crystal & space group & functional & calculated band gap by HISS [eV] & calculated excess of the least direct gap over the band gap by HISS [eV] \\
\hline
Li47N11Te7 & No. 8 & HISS & 3.65 & 0.09 \\
AgAlCl4 & Pc & HISS & 5.84 & 0.02 \\